Simulation summary

Crystal, Symmetry, Functional, Remark, Result
V2Co3Al, P4/mmm, WC, another spin order may be lower, total magnetic moment 3.97 μB per formula unit
Mn2Pd, Cmcm, r²SCAN, -, net moment 0.00 μB/formula unit
Y3Al3Cr2O12, Ia-3d, r2SCAN+U, -, M_tot per f.u. 6.0 Bohr magnetons
Co3Ir, Pm-3m, r²SCAN, -, total magnetic moment 6.99 μB/formula unit
TlHf3N2, P6_3/mmc, r²SCAN, -, net magnetic moment 0.00 μB per formula unit
SrZnF5, C2/c, r²SCAN, -, magnetic moment 0.00 μB/formula unit
PbS, P4/ncc, optB86b-vdW, -, total magnetic moment 0.00 μB per formula unit
MgZn2CoF8, P-1, r2SCAN+rVV10, another spin order may be lower, net moment 3.0 μB/formula unit